## CoSn2F11 (Ibam)
r²SCAN+U results
avg. Bader charge (Co): 2.05 e
avg. Bader charge (Sn): 2.89 e
avg. Bader charge (F): -0.71 e

## PtTeCl2 (P21/m)
r²SCAN+rVV10 results
avg. Bader charge (Pt): -0.02 e
avg. Bader charge (Te): 0.94 e
avg. Bader charge (Cl): -0.46 e

## CsTl2ZnBr5 (I4/mcm)
r²SCAN+rVV10 results
avg. Bader charge (Cs): 0.84 e
avg. Bader charge (Tl): 0.70 e
avg. Bader charge (Zn): 1.01 e
avg. Bader charge (Br): -0.65 e

## ZrNb (P4/nmm)
r2SCAN meta-GGA results
avg. Bader charge (Zr): 0.45 e
avg. Bader charge (Nb): -0.44 e

## C17H9Cl2NO3Pb (P-1)
r²SCAN+rVV10 results
avg. Bader charge (N): -1.32 e
avg. Bader charge (H): 0.10 e
avg. Bader charge (Pb): 1.33 e
avg. Bader charge (C): 0.23 e
avg. Bader charge (O): -1.15 e
avg. Bader charge (Cl): -0.70 e

## KVBr3 (P63/mmc)
r²SCAN+U+rVV10 results
avg. Bader charge (K): 0.89 e
avg. Bader charge (V): 1.32 e
avg. Bader charge (Br): -0.74 e

## C24H26N4 (P-1)
r²SCAN+rVV10 results
avg. Bader charge (N): -1.30 e

## KSnCl2F (P21/m)
r²SCAN+rVV10 results
avg. Bader charge (K): 0.88 e
avg. Bader charge (Sn): 1.37 e
avg. Bader charge (Cl): -0.73 e
avg. Bader charge (F): -0.80 e

## Au5In4 (C2/m)
r2SCAN meta-GGA results
avg. Bader charge (Au): -0.52 e
avg. Bader charge (In): 0.65 e

## TlAlThS4 (P21/m)
r²SCAN+rVV10 results
avg. Bader charge (Tl): 0.70 e
avg. Bader charge (Al): 2.34 e
avg. Bader charge (Th): 2.39 e
avg. Bader charge (S): -1.36 e

## Fe2Ni5Pd5 (C2/m)
r2SCAN meta-GGA results
avg. Bader charge (Fe): 0.68 e
avg. Bader charge (Ni): 0.08 e
avg. Bader charge (Pd): -0.35 e

## Zr3Ni (Pnma)
r2SCAN meta-GGA results
avg. Bader charge (Zr): 0.64 e
avg. Bader charge (Ni): -1.93 e

## TlAgSbBr6 (P-31c)
r²SCAN+rVV10 results
avg. Bader charge (Tl): 0.82 e
avg. Bader charge (Ag): 0.58 e
avg. Bader charge (Sb): 1.46 e
avg. Bader charge (Br): -0.48 e

## Ca2SnRuO6 (P21/c)
r2SCAN meta-GGA results
avg. Bader charge (Ca): 1.60 e
avg. Bader charge (Sn): 2.53 e
avg. Bader charge (Ru): 1.87 e
avg. Bader charge (O): -1.27 e

## CaAu4In5 (C2/m)
r2SCAN meta-GGA results
avg. Bader charge (Ca): 1.41 e
avg. Bader charge (Au): -1.01 e
avg. Bader charge (In): 0.52 e

## YPt7Sn2Ge2 (I4/mmm)
r2SCAN meta-GGA results
avg. Bader charge (Y): 1.78 e
avg. Bader charge (Pt): -0.70 e
avg. Bader charge (Sn): 0.85 e
avg. Bader charge (Ge): 0.72 e

## Pa3WN7 (C2221)
r2SCAN meta-GGA results
avg. Bader charge (Pa): 2.64 e
avg. Bader charge (W): 2.65 e
avg. Bader charge (N): -1.51 e

## Ba3Lu4O9 (R3)
r2SCAN meta-GGA results
avg. Bader charge (Ba): 1.53 e
avg. Bader charge (Lu): 2.13 e
avg. Bader charge (O): -1.46 e

## PaO2Cl (Cmcm)
r²SCAN+rVV10 results
avg. Bader charge (Pa): 2.99 e
avg. Bader charge (O): -1.17 e
avg. Bader charge (Cl): -0.65 e

## K3Tl2AgBr6 (C2/m)
r²SCAN+rVV10 results
avg. Bader charge (K): 0.83 e
avg. Bader charge (Tl): 0.66 e
avg. Bader charge (Ag): 0.55 e
avg. Bader charge (Br): -0.73 e

## Ti5MnAl2 (I4/mmm)
r2SCAN meta-GGA results
avg. Bader charge (Ti): 0.73 e
avg. Bader charge (Mn): -1.73 e
avg. Bader charge (Al): -0.95 e

## RbGe (P-43n)
r2SCAN meta-GGA results
avg. Bader charge (Rb): 0.73 e
avg. Bader charge (Ge): -0.73 e

## V6MoMn5 (Immm)
r2SCAN meta-GGA results
avg. Bader charge (V): 0.62 e
avg. Bader charge (Mo): -0.83 e
avg. Bader charge (Mn): -0.57 e

## RbLi6TaO6 (R-3m)
r2SCAN meta-GGA results
avg. Bader charge (Rb): 0.78 e
avg. Bader charge (Li): 0.88 e
avg. Bader charge (Ta): 2.99 e
avg. Bader charge (O): -1.51 e

## C12H14Br2SiZr (C2/c)
r²SCAN+rVV10 results
avg. Bader charge (Zr): 2.11 e
avg. Bader charge (Si): 2.94 e
avg. Bader charge (C): -0.39 e
avg. Bader charge (H): 0.07 e
avg. Bader charge (Br): -0.64 e

## TlZrF5 (P21/c)
r2SCAN meta-GGA results
avg. Bader charge (Tl): 0.91 e
avg. Bader charge (Zr): 2.90 e
avg. Bader charge (F): -0.76 e

## La8NiIr5 (I-4)
r2SCAN meta-GGA results
avg. Bader charge (La): 1.31 e
avg. Bader charge (Ni): -1.31 e
avg. Bader charge (Ir): -1.84 e

## Ru2TiAl (P4/mmm)
r2SCAN meta-GGA results
avg. Bader charge (Ru): -1.70 e
avg. Bader charge (Ti): 1.46 e
avg. Bader charge (Al): 1.94 e

## NaSbBr2Cl4 (P42/m)
r²SCAN+rVV10 results
avg. Bader charge (Na): 0.89 e
avg. Bader charge (Sb): 2.18 e
avg. Bader charge (Br): -0.44 e
avg. Bader charge (Cl): -0.55 e

## BaY2PdSe4 (Cmcm)
r²SCAN+rVV10 results
avg. Bader charge (Ba): 1.42 e
avg. Bader charge (Y): 1.93 e
avg. Bader charge (Pd): -0.28 e
avg. Bader charge (Se): -1.25 e

## MgAl2Si2 (P-3m1)
r2SCAN meta-GGA results
avg. Bader charge (Mg): 1.62 e
avg. Bader charge (Al): 1.89 e
avg. Bader charge (Si): -2.70 e

## PbZrO3 (Imma)
r2SCAN meta-GGA results
avg. Bader charge (Pb): 1.39 e
avg. Bader charge (Zr): 2.67 e
avg. Bader charge (O): -1.35 e